DFT-r2SCAN predicts that rhombohedral Ca3Ag8Au in R3m, #160 has a spectral extent of optical hyperbolicity of 0.00 eV and a mean imaginary part of the interband dielectric function from 800 to 2500 nm of 37.
r2SCAN+rVV10 gives A15 Cr3Si(110) on a cubic ZnS(110) substrate (remark: this method failed a lab check: work of separation) an interfacial work of separation of 2.35 J m⁻².
r2SCAN+SOC gives negative charge carriers (e⁻) in monoclinic ordered MgHf0.5Ti0.5N2 in P2/m, #10 (remark: The undoped crystal's own electrons and holes change the coefficient by 10 μV/K or more up to 10¹⁸ per cm³ at 900 K, and the second set's often at heavier doping and lower temperature too. Those values hang on the gap, and on giving electrons and holes the same relaxation time. r2SCAN usually makes a gap too narrow. HSE06 gives these bands a gap of 1.54 eV) a (S²σ/τ)_max at T = 300 K subject to abs(S) ≥ 100 μV/K of 9.4 ×10¹⁰ W/(m K² s).
r2SCAN+SOC gives In2TeSe4 in I4/m an intrinsic Seebeck coefficient at 900 K with DOS scattering of -891 uV/K.
DFT-r2SCAN predicts that RaSrY4O8 in Pmc21 has a calculated direct gap Eg,dir with spin-orbit coupling included of 4.11 eV.
DFT-r2SCAN gives tetragonal Mg2CdIn6Ge3P12 in I-42m, #121 an average volume per atom of 23.9 A^3/atom.
r2SCAN+rVV10 predicts that rhombohedral Ba8As3PCl4 in R-3m, #166 has an average Ba Bader charge of 1.37 e, an average As Bader charge of -1.86 e, an average P Bader charge of -1.90 e and an average Cl Bader charge of -0.88 e.
DFT-r2SCAN gives tetragonal La2PdCu3Zn4 in P-4m2, #115 an interband contribution to ε2 at 3 eV of 8.0 and an interband contribution to ε2 at 5 eV of 5.3.
r2SCAN with HSE06 band edges gives interstitial H (H_i) in rhombohedral CdPdF6 in R-3, #148 an E(1+/0) - E_VBM of 2.45 eV, an E_CBM - E(1+/0) of 1.63 eV, an E(0/1-) - E_VBM of 3.39 eV and an E_CBM - E(0/1-) of 0.69 eV.
DFT-r2SCAN predicts that hexagonal cesium vanadium trichloride in P63/mmc, #194 (under biaxial strain of +1.5% in the (0001) plane, other dimensions fixed) (remark: doubtful: the run may have ended in a false, metastable or unconverged electronic or spin state) has a net spin moment of 0.45 μB per atom.
HISS predicts that Mg2Cd2Zn2SeS5 in P1 has a me* of 0.22 m0.
DFT-r2SCAN predicts that Mg2PtSn in Cmc21 has a C44 of 23.8 GPa, a C55 of 52.4 GPa and a C66 of 34.0 GPa.
r2SCAN+U predicts that monoclinic Ca2FeNbO6 in P21/c, #14 (T/K = 300) has a median mean free path Λ of thermal energy carriers of 26 nm, a median phonon group velocity (heat-carrying modes) of 3.7 km/s and a median phonon lifetime (heat-carrying modes) of 5.6 ps.
r2SCAN+U+rVV10 predicts that monoclinic ordered Cs0.5Na0.5MnBr3 in C2/c, #15 has an average volume per atom of 34.0 A^3/atom.
DFT-r2SCAN gives Hf2MnAu in P4/mmm a max. atomic-sphere spin moment ms of 3.23 μ_B.
DFT-r2SCAN gives monoclinic Nd3Si2S8I in C2/c, #15 an average Bader volume per Nd atom of 19.2 Å³, an average Bader volume per Si atom of 5.2 Å³, an average Bader volume per S atom of 27.9 Å³ and an average Bader volume per I atom of 45.5 Å³.